First-principles data

Formula & Space group & Functional & Bulk modulus [GPa] \\
\hline
CoGaAl & P42/mmc & r2SCAN & 136 \\
CaAgP & Pnma & r2SCAN & 73 \\